crystal	symmetry	functional	unit cell volume [Å³]	number of atoms in the cell	volume per atom [Å³]
orthorhombic Ga$_{5}$As$_{3}$Se$_{3}$	#25	DFT-LDA	254.9	11	23.17